Computed values

When Mg$_2$CuZn (Cmcm) is calculated with r2SCAN meta-GGA, the plasma energy ħω_p is 5.87 eV, the Fermi velocity v$_F$ (rms) is 9.73 ×10⁵ m/s, the bulk resistivity × electron mean free path is 15.1 ×10⁻¹⁶ Ω m², the minimum plasma energy ħω_p is 4.31 eV, the largest principal plasma frequency is 7.16 eV and the ρλ along the most favorable axis is 10.9 ×10⁻¹⁶ Ω m².

We ran r2SCAN meta-GGA on Mo$_{13}$Mn$_3$ (Amm2) and found that its plasma energy ħω_p is 3.33 eV, its Fermi velocity v$_F$ (rms) is 3.13 ×10⁵ m/s, its bulk resistivity × electron mean free path is 16.1 ×10⁻¹⁶ Ω m², its minimum plasma energy ħω_p is 3.16 eV, its largest principal plasma frequency is 3.46 eV and its ρλ along the most favorable axis is 15.0 ×10⁻¹⁶ Ω m².

When SrLa$_2$Ir (R$\bar{3}$m) is calculated with r2SCAN meta-GGA, the plasma energy ħω_p is 2.83 eV, the Fermi velocity v$_F$ (rms) is 4.00 ×10⁵ m/s, the bulk resistivity × electron mean free path is 26.6 ×10⁻¹⁶ Ω m², the minimum plasma energy ħω_p is 2.74 eV, the largest principal plasma frequency is 2.99 eV and the ρλ along the most favorable axis is 23.5 ×10⁻¹⁶ Ω m².

We ran r2SCAN meta-GGA on BaNbTeO$_6$ (P$\bar{3}$1c) and found that its plasma energy ħω_p is 1.86 eV, its Fermi velocity v$_F$ (rms) is 3.02 ×10⁵ m/s, its bulk resistivity × electron mean free path is 43.7 ×10⁻¹⁶ Ω m², its minimum plasma energy ħω_p is 0.24 eV, its largest principal plasma frequency is 2.27 eV and its ρλ along the most favorable axis is 29.3 ×10⁻¹⁶ Ω m².

We ran r2SCAN meta-GGA on Sc$_3$Re$_2$Si$_4$ (C2/c) and found that its plasma energy ħω_p is 1.40 eV, its Fermi velocity v$_F$ (rms) is 1.64 ×10⁵ m/s, its bulk resistivity × electron mean free path is 46.0 ×10⁻¹⁶ Ω m², its minimum plasma energy ħω_p is 1.22 eV, its largest principal plasma frequency is 1.60 eV and its ρλ along the most favorable axis is 37.7 ×10⁻¹⁶ Ω m².

When Ni6RhCu (Fmmm) is calculated with r2SCAN meta-GGA, the plasma energy ħω_p is 5.23 eV, the Fermi velocity v$_F$ (rms) is 3.30 ×10⁵ m/s, the bulk resistivity × electron mean free path is 8.14 ×10⁻¹⁶ Ω m², the minimum plasma energy ħω_p is 5.17 eV, the largest principal plasma frequency is 5.33 eV and the ρλ along the most favorable axis is 6.97 ×10⁻¹⁶ Ω m².

We ran r2SCAN+rVV10 on In$_3$SnBi (C2/m) and found that its plasma energy ħω_p is 6.05 eV, its Fermi velocity v$_F$ (rms) is 9.33 ×10⁵ m/s, its bulk resistivity × electron mean free path is 13.6 ×10⁻¹⁶ Ω m², its minimum plasma energy ħω_p is 5.47 eV, its largest principal plasma frequency is 6.51 eV and its ρλ along the most favorable axis is 12.2 ×10⁻¹⁶ Ω m².

When Hf3Co2Zn3 (P-62m) is calculated with r2SCAN meta-GGA, the plasma energy ħω_p is 3.37 eV, the Fermi velocity v$_F$ (rms) is 3.28 ×10⁵ m/s, the bulk resistivity × electron mean free path is 15.6 ×10⁻¹⁶ Ω m², the minimum plasma energy ħω_p is 3.04 eV, the largest principal plasma frequency is 3.94 eV and the ρλ along the most favorable axis is 13.2 ×10⁻¹⁶ Ω m².